Computed values

With PBEsol, we obtain for tetragonal HfZr4N5 in No. 87 a unit cell volume (20 atoms) of 234.2 Å³ and a volume per atom of 11.71 Å³.
Calculations on rhombohedral In4GaP5 in No. 160 with PET-MAD-S 1.6 (machine-learned potential) yield a conventional cell volume (hexagonal axes, 30 atoms) of 738.8 Å³.
With r2SCAN+SOC, we obtain for HfAgInSn in Pmmm a unit-cell volume of 82.74 Å³ and a number of atoms in the cell of 4.
Calculations on HfTi3Sn2C6 in P3m1 with r2SCAN yield a cell volume V of 174.8 Å³ and a number of formula units Z of 1.
Calculations on trigonal PdPo3Te2 in No. 164 with r2SCAN yield a unit cell volume (6 atoms) of 182.9 Å³.
Calculations on tetragonal BaSc2Y in No. 123 with HSE03 yield a volume of the unit cell (4 atoms) of 138.8 Å³.
With r2SCAN+rVV10, we obtain for vacancy-ordered double perovskite cesium hexaiodostannate(IV) a cell volume V (36 atoms) of 1566 Å³ and a volume per atom of 43.51 Å³.
With LDA, we obtain for monoclinic In2PAs in No. 8 a cell volume of 629.9 Å³ and a number of formula units Z of 6.
With r2SCAN, we obtain for tetragonal ScZrAu6 in No. 123 a cell volume V of 148.5 Å³ and a number of formula units Z of 1.
Calculations on monoclinic scandium sesquichloride in No. 12 with r2SCAN yield a volume of the unit cell of 466.6 Å³ and a number of formula units Z of 4.
Calculations on Mn2C in Pnnm with r2SCAN+rVV10 yield a unit-cell volume (6 atoms) of 62.60 Å³.
Calculations on orthorhombic In4GaAs5 in No. 44 with OFR2 yield a cell volume V (20 atoms) of 537.2 Å³ and a volume per atom of 26.86 Å³.
Calculations on quartz-type germanium oxide with SevenNet-l3i5+D3(BJ) (machine-learned potential) yield a unit-cell volume of 123.9 Å³ and a number of atoms in the cell of 9.
With PBEsol, we obtain for Ba4SnBr10 in I4/m a unit cell volume (30 atoms) of 1068 Å³.
Calculations on CdZn2S3 in Imm2 with PET-MAD-S 1.6+D3(BJ) (machine-learned potential) yield a unit-cell volume (Z = 2) of 251.8 Å³.
Calculations on MgZnO2 in Pmn21 with PBEsol yield a conventional cell volume of 94.86 Å³ and a number of atoms in the cell of 8.